Simulation summary

## BaMg2In3 (space group P63/mmc)
DFT (r2SCAN) results
E_above_hull: 120 meV/atom
cohesive energy per atom: 2.41 eV atom⁻¹
total density of states (TDOS) at E_F: 0.54 per eV per atom
unrenormalised electronic heat capacity coefficient: 7.56 mJ/(mol K²)
theoretical density: 5.02 g cm⁻³

## BiMnO3 (space group C2/c)
DFT (r2SCAN) results
E_above_hull: 34 meV/atom
cohesive energy per atom: 4.48 eV atom⁻¹
total density of states (TDOS) at E_F: 0.03 per eV per atom
unrenormalised electronic heat capacity coefficient: 0.40 mJ/(mol K²)
theoretical density: 8.50 g cm⁻³
DFT+SOC formation energy: -1.584 eV atom⁻¹
observed: BiMnO3 (perovskite): density 8.43 g/cm³ (from unit-cell volume)

## Co2Ir (space group Immm)
DFT (r2SCAN) results
E_above_hull: 54 meV/atom
cohesive energy per atom: 5.47 eV atom⁻¹
total density of states (TDOS) at E_F: 0.79 per eV per atom
unrenormalised electronic heat capacity coefficient: 5.58 mJ/(mol K²)
theoretical density: 13.87 g cm⁻³
DFT+SOC formation energy: 0.050 eV atom⁻¹

## MgNiCuZn (space group F-43m, No. 216)
DFT (r2SCAN) results
E_above_hull: 86 meV/atom
cohesive energy per atom: 3.05 eV atom⁻¹
total density of states (TDOS) at E_F: 0.39 per eV per atom
unrenormalised electronic heat capacity coefficient: 3.68 mJ/(mol K²)
theoretical density: 6.79 g cm⁻³

## Sc6CoAl2 (space group P-62m, No. 189)
DFT (r2SCAN) results
E_above_hull: 37 meV/atom
cohesive energy per atom: 4.30 eV atom⁻¹
total density of states (TDOS) at E_F: 0.55 per eV per atom
unrenormalised electronic heat capacity coefficient: 11.70 mJ/(mol K²)
theoretical density: 3.37 g cm⁻³

## NaAuGa3 (space group I4mm, No. 107)
DFT (r2SCAN) results
E_above_hull: 23 meV/atom
cohesive energy per atom: 2.85 eV atom⁻¹
total density of states (TDOS) at E_F: 0.37 per eV per atom
unrenormalised electronic heat capacity coefficient: 4.35 mJ/(mol K²)
theoretical density: 7.22 g cm⁻³
DFT+SOC formation energy: -0.256 eV atom⁻¹

## Ti6TaFe5 (space group Immm, No. 71)
DFT (r2SCAN) results
E_above_hull: 118 meV/atom
cohesive energy per atom: 5.02 eV atom⁻¹
total density of states (TDOS) at E_F: 0.80 per eV per atom
unrenormalised electronic heat capacity coefficient: 22.6 mJ/(mol K²)
theoretical density: 7.28 g cm⁻³
DFT+SOC formation energy: -0.075 eV atom⁻¹

## La8IrAs3Te4 (space group R-3m, No. 166)
r²SCAN+rVV10 results
E_above_hull: 20 meV/atom
cohesive energy per atom: 5.53 eV atom⁻¹
total density of states (TDOS) at E_F: 0.51 per eV per atom
unrenormalised electronic heat capacity coefficient: 19.0 mJ/(mol K²)
theoretical density: 6.73 g cm⁻³
DFT+SOC formation energy: -1.733 eV atom⁻¹

## VRhAs (space group P-62m, No. 189)
DFT (r2SCAN) results
E_above_hull: 32 meV/atom
cohesive energy per atom: 4.91 eV atom⁻¹
total density of states (TDOS) at E_F: 0.15 per eV per atom
unrenormalised electronic heat capacity coefficient: 1.08 mJ/(mol K²)
theoretical density: 8.60 g cm⁻³

## LaNiPdP2 (space group P4/nmm, No. 129)
DFT (r2SCAN) results
E_above_hull: 0.0 meV/atom
cohesive energy per atom: 4.99 eV atom⁻¹
total density of states (TDOS) at E_F: 0.36 per eV per atom
unrenormalised electronic heat capacity coefficient: 4.20 mJ/(mol K²)
theoretical density: 7.32 g cm⁻³

## SrLaCu4 (space group Pmmm, No. 47)
DFT (r2SCAN) results
E_above_hull: 39 meV/atom
cohesive energy per atom: 3.65 eV atom⁻¹
total density of states (TDOS) at E_F: 0.65 per eV per atom
unrenormalised electronic heat capacity coefficient: 9.12 mJ/(mol K²)
theoretical density: 6.25 g cm⁻³

## Yb2CuWO6 (space group C2/m, No. 12)
r²SCAN+U results
E_above_hull: 198 meV/atom
total density of states (TDOS) at E_F: 1.10 per eV per atom
unrenormalised electronic heat capacity coefficient: 26.0 mJ/(mol K²)
theoretical density: 9.26 g cm⁻³
electronic density of states N(E_F) with SO coupling: 1.11 per eV per atom

## LaRuRhSi2 (space group I-4m2)
DFT (r2SCAN) results
E_above_hull: 0.0 meV/atom
cohesive energy per atom: 6.06 eV atom⁻¹
total density of states (TDOS) at E_F: 0.47 per eV per atom
unrenormalised electronic heat capacity coefficient: 5.50 mJ/(mol K²)
theoretical density: 7.47 g cm⁻³

## La12RhIr6 (space group R-3, No. 148)
DFT (r2SCAN) results
E_above_hull: 7 meV/atom
cohesive energy per atom: 5.73 eV atom⁻¹
total density of states (TDOS) at E_F: 0.64 per eV per atom
unrenormalised electronic heat capacity coefficient: 28.9 mJ/(mol K²)
theoretical density: 8.36 g cm⁻³
DFT+SOC formation energy: -0.687 eV atom⁻¹

## Mg2Pd8Te (space group Immm)
DFT (r2SCAN) results
E_above_hull: 63 meV/atom
cohesive energy per atom: 3.90 eV atom⁻¹
total density of states (TDOS) at E_F: 0.32 per eV per atom
unrenormalised electronic heat capacity coefficient: 8.4 mJ/(mol K²)
theoretical density: 9.45 g cm⁻³
DFT+SOC formation energy: -0.397 eV atom⁻¹

## ordered Ta0.5Nb0.5B2 (space group Immm, No. 71)
DFT (r2SCAN) results
E_above_hull: 32 meV/atom
cohesive energy per atom: 7.25 eV atom⁻¹
total density of states (TDOS) at E_F: 0.32 per eV per atom
unrenormalised electronic heat capacity coefficient: 2.31 mJ/(mol K²)
theoretical density: 9.57 g cm⁻³
DFT+SOC formation energy: -0.718 eV atom⁻¹

## La2N (space group P-3m1)
r²SCAN+rVV10 results
E_above_hull: 45 meV/atom
cohesive energy per atom: 5.45 eV atom⁻¹
total density of states (TDOS) at E_F: 0.80 per eV per atom
unrenormalised electronic heat capacity coefficient: 5.64 mJ/(mol K²)
theoretical density: 6.23 g cm⁻³

## Cs2PbGa3F12 (space group R-3m)
DFT (r2SCAN) results
E_above_hull: 100 meV/atom
cohesive energy per atom: 4.08 eV atom⁻¹
total density of states (TDOS) at E_F: 0.20 per eV per atom
unrenormalised electronic heat capacity coefficient: 8.6 mJ/(mol K²)
theoretical density: 5.09 g cm⁻³
DFT+SOC formation energy: -2.780 eV atom⁻¹

## Y3Ni4Si4 (space group Immm)
DFT (r2SCAN) results
E_above_hull: 69 meV/atom
cohesive energy per atom: 5.30 eV atom⁻¹
total density of states (TDOS) at E_F: 0.54 per eV per atom
unrenormalised electronic heat capacity coefficient: 14.1 mJ/(mol K²)
theoretical density: 5.83 g cm⁻³

## Cu6Ga2Al (space group C2/m, No. 12)
DFT (r2SCAN) results
E_above_hull: 60 meV/atom
cohesive energy per atom: 3.73 eV atom⁻¹
total density of states (TDOS) at E_F: 0.22 per eV per atom
unrenormalised electronic heat capacity coefficient: 4.77 mJ/(mol K²)
theoretical density: 8.10 g cm⁻³

## Cu5Au2Zn4 (space group C2/m, No. 12)
DFT (r2SCAN) results
E_above_hull: 27 meV/atom
cohesive energy per atom: 3.04 eV atom⁻¹
total density of states (TDOS) at E_F: 0.27 per eV per atom
unrenormalised electronic heat capacity coefficient: 7.0 mJ/(mol K²)
theoretical density: 10.98 g cm⁻³
DFT+SOC formation energy: -0.116 eV atom⁻¹

## Li2CaSn (space group Fm-3m)
DFT (r2SCAN) results
E_above_hull: 0.0 meV/atom
cohesive energy per atom: 2.70 eV atom⁻¹
total density of states (TDOS) at E_F: 0.02 per eV per atom
unrenormalised electronic heat capacity coefficient: 0.20 mJ/(mol K²)
theoretical density: 3.46 g cm⁻³
DFT+SOC formation energy: -0.580 eV atom⁻¹

## LaMg4 (space group Immm, No. 71)
DFT (r2SCAN) results
E_above_hull: 69 meV/atom
cohesive energy per atom: 2.22 eV atom⁻¹
total density of states (TDOS) at E_F: 0.62 per eV per atom
unrenormalised electronic heat capacity coefficient: 7.25 mJ/(mol K²)
theoretical density: 2.97 g cm⁻³

## Zr3Ti3N (space group Fd-3m)
DFT (r2SCAN) results
E_above_hull: 106 meV/atom
cohesive energy per atom: 5.66 eV atom⁻¹
total density of states (TDOS) at E_F: 0.77 per eV per atom
unrenormalised electronic heat capacity coefficient: 12.67 mJ/(mol K²)
theoretical density: 5.83 g cm⁻³

## CaZn2BiSb (space group P3m1, No. 156)
r²SCAN+rVV10 results
E_above_hull: 42 meV/atom
cohesive energy per atom: 2.64 eV atom⁻¹
total density of states (TDOS) at E_F: 0.02 per eV per atom
unrenormalised electronic heat capacity coefficient: 0.30 mJ/(mol K²)
theoretical density: 6.41 g cm⁻³
DFT+SOC formation energy: -0.439 eV atom⁻¹

## U2Co2Sn (space group P4/mbm, No. 127)
DFT (r2SCAN) results
E_above_hull: 32 meV/atom
cohesive energy per atom: 4.87 eV atom⁻¹
total density of states (TDOS) at E_F: 1.01 per eV per atom
unrenormalised electronic heat capacity coefficient: 11.85 mJ/(mol K²)
theoretical density: 12.66 g cm⁻³
DFT+SOC formation energy: -0.197 eV atom⁻¹

## TaMo2Cr (space group P4mm, No. 99)
DFT (r2SCAN) results
E_above_hull: 147 meV/atom
cohesive energy per atom: 5.67 eV atom⁻¹
total density of states (TDOS) at E_F: 0.45 per eV per atom
unrenormalised electronic heat capacity coefficient: 4.24 mJ/(mol K²)
theoretical density: 11.61 g cm⁻³
DFT+SOC formation energy: 0.007 eV atom⁻¹

## dysprosium trihydride (DyH3) (space group P-3c1, No. 165)
DFT (r2SCAN) results
E_above_hull: 0.0 meV/atom
total density of states (TDOS) at E_F: 0.005 per eV per atom
unrenormalised electronic heat capacity coefficient: 0.044 mJ/(mol K²)
theoretical density: 7.26 g cm⁻³
observed: DyH3 (hexagonal, P-3c1): density 7.1 g/cm³ (298 K)

## BaSrCuGe3 (space group Fmmm, No. 69)
DFT (r2SCAN) results
E_above_hull: 17 meV/atom
cohesive energy per atom: 3.82 eV atom⁻¹
total density of states (TDOS) at E_F: 0.18 per eV per atom
unrenormalised electronic heat capacity coefficient: 2.46 mJ/(mol K²)
theoretical density: 5.53 g cm⁻³

## Sc10Al3Sb3 (space group P-62m, No. 189)
DFT (r2SCAN) results
E_above_hull: 13 meV/atom
cohesive energy per atom: 4.35 eV atom⁻¹
total density of states (TDOS) at E_F: 0.66 per eV per atom
unrenormalised electronic heat capacity coefficient: 25.0 mJ/(mol K²)
theoretical density: 4.16 g cm⁻³
DFT+SOC formation energy: -0.684 eV atom⁻¹

## Sr2NiZn3Ge4 (space group P-4m2, No. 115)
DFT (r2SCAN) results
E_above_hull: 57 meV/atom
cohesive energy per atom: 3.21 eV atom⁻¹
total density of states (TDOS) at E_F: 0.40 per eV per atom
unrenormalised electronic heat capacity coefficient: 9.4 mJ/(mol K²)
theoretical density: 6.15 g cm⁻³

## Cs2Ni2RhS4 (space group Fmmm)
r²SCAN+rVV10 results
E_above_hull: 28 meV/atom
cohesive energy per atom: 4.14 eV atom⁻¹
total density of states (TDOS) at E_F: 0.23 per eV per atom
unrenormalised electronic heat capacity coefficient: 4.86 mJ/(mol K²)
theoretical density: 4.72 g cm⁻³